{"formula": "triclinic Lu2Co(SO4)2(TeO3)2", "sg": "P-1, No. 2", "case": "at 300 kelvin", "xc": "r²SCAN+U", "median phonon mean free path for heat conduction [nm]": 35, "median vg (heat carriers) [km s⁻¹]": 2.2, "τ_median of heat-conducting phonons [ps]": 12}
{"formula": "MnIn2SnO6", "sg": "R3", "case": "at 600 K", "xc": "r²SCAN+U", "median phonon mean free path for heat conduction [nm]": 36, "median vg (heat carriers) [km s⁻¹]": 3.0, "τ_median of heat-conducting phonons [ps]": 9.3}
{"formula": "monoclinic ordered ZnSnAs1.5P0.5", "sg": "C2, No. 5", "case": "at 600 kelvin", "xc": "r²SCAN+rVV10", "median phonon mean free path for heat conduction [nm]": 150, "median vg (heat carriers) [km s⁻¹]": 2.5, "τ_median of heat-conducting phonons [ps]": 59}
{"formula": "Hf3Ni4Sb2As2", "sg": "I-42m", "case": "at 300 K", "xc": "r²SCAN", "median phonon mean free path for heat conduction [nm]": 64, "median vg (heat carriers) [km s⁻¹]": 2.5, "τ_median of heat-conducting phonons [ps]": 20}
{"formula": "orthorhombic BaTm2S4", "sg": "Pnma, No. 62", "case": "at 300 kelvin", "xc": "r²SCAN+rVV10", "median phonon mean free path for heat conduction [nm]": 47, "median vg (heat carriers) [km s⁻¹]": 2.2, "τ_median of heat-conducting phonons [ps]": 20}
{"formula": "trigonal Ag2GeTeO6", "sg": "P-31c, No. 163", "case": "at 300 kelvin", "xc": "r²SCAN", "median phonon mean free path for heat conduction [nm]": 3.4, "median vg (heat carriers) [km s⁻¹]": 2.4, "τ_median of heat-conducting phonons [ps]": 1.5}
{"formula": "hexagonal Y3AgSiS7", "sg": "P6_3, No. 173", "case": "at 600 kelvin", "xc": "r²SCAN", "median phonon mean free path for heat conduction [nm]": 8.5, "median vg (heat carriers) [km s⁻¹]": 2.5, "τ_median of heat-conducting phonons [ps]": 3.4}
{"formula": "tetragonal AgCuHgSiSe4", "sg": "I-4, No. 82", "case": "at 300 kelvin", "xc": "r²SCAN", "median phonon mean free path for heat conduction [nm]": 20, "median vg (heat carriers) [km s⁻¹]": 1.4, "τ_median of heat-conducting phonons [ps]": 12}
{"formula": "CuAl5Se8", "sg": "C2", "case": "at 600 K", "xc": "r²SCAN", "median phonon mean free path for heat conduction [nm]": 62, "median vg (heat carriers) [km s⁻¹]": 2.5, "τ_median of heat-conducting phonons [ps]": 21}
{"formula": "triclinic CaV(BO3)2", "sg": "P-1, No. 2", "case": "at 300 kelvin", "xc": "r²SCAN+U", "median phonon mean free path for heat conduction [nm]": 19, "median vg (heat carriers) [km s⁻¹]": 4.0, "τ_median of heat-conducting phonons [ps]": 4.3}
{"formula": "BaCr(AsO4)2", "sg": "C2/m", "case": "at 600 K", "xc": "r²SCAN+U", "median phonon mean free path for heat conduction [nm]": 1.4, "median vg (heat carriers) [km s⁻¹]": 2.5, "τ_median of heat-conducting phonons [ps]": 0.56}
{"formula": "monoclinic CsDyMo2O8", "sg": "P2/c, No. 13", "case": "at 300 kelvin", "xc": "r²SCAN", "median phonon mean free path for heat conduction [nm]": 2.7, "median vg (heat carriers) [km s⁻¹]": 1.6, "τ_median of heat-conducting phonons [ps]": 2.2}
{"formula": "ZnBeSi2N4", "sg": "I-4", "case": "at 300 K", "xc": "r²SCAN", "median phonon mean free path for heat conduction [nm]": 230, "median vg (heat carriers) [km s⁻¹]": 5.0, "τ_median of heat-conducting phonons [ps]": 40}
{"formula": "tetragonal silver gallium germanium sulfide", "sg": "I-4, No. 82", "case": "at 600 kelvin", "xc": "r²SCAN", "median phonon mean free path for heat conduction [nm]": 21, "median vg (heat carriers) [km s⁻¹]": 2.0, "τ_median of heat-conducting phonons [ps]": 8.9}
{"formula": "monoclinic SmZrF7", "sg": "P2_1, No. 4", "case": "at 300 kelvin", "xc": "r²SCAN", "median phonon mean free path for heat conduction [nm]": 1.8, "median vg (heat carriers) [km s⁻¹]": 2.0, "τ_median of heat-conducting phonons [ps]": 0.86}
{"formula": "layered lithium cobalt dioxide", "sg": "R-3m, No. 166", "case": "at 600 kelvin", "xc": "r²SCAN+U", "median phonon mean free path for heat conduction [nm]": 11, "median vg (heat carriers) [km s⁻¹]": 5.0, "τ_median of heat-conducting phonons [ps]": 2.0}